Computed values

When orthorhombic AcUPO2 [Cmcm] is calculated with DFT-r2SCAN, the nearest neighbours (U–O) is 2.08 Å, the nearest neighbours (Ac–O) is 2.64 Å and the nearest neighbours (U–P) is 2.84 Å.

We ran DFT-r2SCAN on monoclinic La3Co2Sn3 [C2/m] and found that its nearest neighbours (Co–Sn) is 2.56 Å, its nearest neighbours (La–Co) is 2.68 Å and its nearest neighbours (La–Sn) is 3.35 Å.

When trigonal RuIrPd [P3m1] is calculated with DFT-r2SCAN, the nearest neighbours (Ru–Ir) is 2.64 Å, the nearest neighbours (Ru–Ru) is 2.65 Å and the nearest neighbours (Pd–Pd) is 2.72 Å.

When Ti6Pd5Ge [Cmmm] is calculated with DFT-r2SCAN, the nearest neighbours (Ti–Ge) is 2.77 Å and the nearest neighbours (Ti–Pd) is 2.77 Å.

We ran r²SCAN+rVV10 on RaN [C2/m] and found that its nearest neighbours (N–N) is 1.23 Å and its nearest neighbours (Ra–N) is 2.72 Å.

When Sr2Ni3RhSn4 [P-4m2] is calculated with DFT-r2SCAN, the nearest neighbours (Ni–Sn) is 2.59 Å, the nearest neighbours (Rh–Sn) is 2.61 Å and the nearest neighbours (Sr–Sn) is 3.40 Å.

When orthorhombic Fe3Rh4Ir [Pmma] is calculated with DFT-r2SCAN, the nearest neighbours (Fe–Rh) is 2.61 Å and the nearest neighbours (Rh–Ir) is 2.65 Å.

When tetragonal Mg2In8Ga [P4/mmm] is calculated with DFT-r2SCAN, the nearest neighbours (In–Ga) is 2.95 Å, the nearest neighbours (Mg–In) is 3.21 Å and the nearest neighbours (In–In) is 3.23 Å.